Formula & Space group & Method & Remark & Result \\
\hline
FeCo2Cd & P4/mmm & rMS-RPBEl & another spin order may be lower & total spin moment per formula unit 6.19 μB \\
Zn4In3Al5Se16 & P-4, No. 81 & r2SCAN+rVV10 & - & total spin moment per formula unit 0.00 μB \\
TmWO3(PO4) & P212121 & r2SCAN+rVV10 & 4f moments left out & total magnetic moment 0.00 μB/formula unit \\
molybdenum diselenide & P63/mmc, No. 194 & HSE06+D3 & - & magnetic moment 0.00 μB per formula unit \\
CsPdCl3 & P63/mmc, No. 194 & r2SCAN+rVV10 & - & net magnetisation per formula unit 0.00 μB \\
cubic double perovskite Sr2MnTeO6 & - & HSE06 & not the ground state & net magnetic moment 5.0 μB/formula unit \\
Y7ZrW4N16 & R-3m & r2SCAN & the magnetic order is undecided & total spin moment 0.99 μB/formula unit \\
BiNiO4 & I41md, No. 109 & r2SCAN+U+rVV10 & - & net moment 1.00 μB/formula unit \\
BaAs4O6Te & P6/mmm, No. 191 & optB86b-vdW & - & magnetic moment per formula unit 0.00 μB \\
Cr2Fe & Fmmm, No. 69 & PBEsol+SOC & other calculations of this phase find no net moment & magnetic moment 1.75 μB per formula unit \\
AgZn2GaTe4 & I-42m, No. 121 & HSE06+D3 & - & net moment per formula unit 0.00 μB \\
Nb2V4O9 & Pbcn, No. 60 & r2SCAN+U & - & net moment 0.00 μB/formula unit \\
CrMoF6 & P21/c, No. 14 & r2SCAN & - & magnetic moment 0.00 μB per formula unit \\
Sr2TiMnO6 & P4/mmm & RPBE & not the ground state & net magnetic moment 3.07 μB per formula unit \\
Ca3ReO6 & P21/c, No. 14 & r2SCAN & - & magnetic moment 0.00 μB/formula unit \\
BaYCuS3 & Cmcm, No. 63 & r2SCAN+rVV10 & - & magnetic moment 0.00 μB per formula unit \\
VSb3Se8 & R-3m, No. 166 & r2SCAN+D3(BJ) & - & net moment 1.93 μB/formula unit \\
BaCu2F7 & Imma, No. 74 & r2SCAN & - & magnetic moment 0.06 μB/formula unit \\
CuBeO2 & P-4m2 & r2SCAN+U & - & total moment μ_tot 0.00 μB per formula unit \\
PuIn3 & Pm-3m, No. 221 & PBEsol & - & magnetic moment 0.00 μB per formula unit \\
CdGa4P4S & R3m, No. 160 & r2SCAN & - & magnetic moment 0.00 μB per formula unit \\
RbHf2(AsO4)3 & R-3c, No. 167 & r2SCAN & - & magnetic moment 0.00 μB/formula unit \\
Tl2AgAl3Si3O12 & P3 & r2SCAN & - & magnetic moment per formula unit 0.00 μB \\
MnZrF8 & C2 & r2SCAN+U & the magnetic order is undecided & total magnetic moment 3.0 μB per formula unit \\